Simulation summary

- tetragonal niobium manganese aluminum silicide NbMn₆Al₆Si₈ [I4/mmm]: r2SCAN unit cell volume (Z = 2) 517.0 Å³
- monoclinic Al₈P₃As₄Sb [Pm]: SCAN+rVV10 unit cell volume 360.2 Å³, number of formula units Z 1, volume per atom 22.51 Å³
- tetragonal Au₅Ag intermetallic [P4/mmm]: EAM (force field) unit-cell volume (6 atoms) 101.6 Å³
- monoclinic PtAgCu₃ intermetallic [Cm]: LDA cell volume (10 atoms) 129.2 Å³, volume per atom 12.92 Å³
- hexagonal hafnium hydride HfH [P6₃/mmc]: r2SCAN unit cell volume (4 atoms) 46.72 Å³
- trigonal B₄P₃Sb [P3m1]: PBE0-1/3 volume of the conventional unit cell 103.9 Å³, number of formula units Z 1
- tetragonal zirconium vanadium arsenide Zr₃V₂As₃ [P4/nmm]: r2SCAN+rVV10 volume of the conventional unit cell 276.6 Å³, number of formula units Z 2
- monoclinic beryllium selenide Be₈Se₉ [C2/c]: r2SCAN+rVV10 volume of the conventional unit cell 1206 Å³, number of atoms in the cell 68